r2SCAN+rVV10 run on La8GaBi5 (I-4) finished: DOS at the Fermi level = 0.73 per eV per atom
r2SCAN run on BaCu3Se3 (Pm-3n, #223) finished: DOS at the Fermi level = 0.24 per eV per atom
r2SCAN run on LaCoAsN (P4/nmm) finished: DOS at the Fermi level = 0.38 per eV per atom
r2SCAN+rVV10 run on La3S2Sn (Immm, #71) finished: DOS at the Fermi level = 0.38 per eV per atom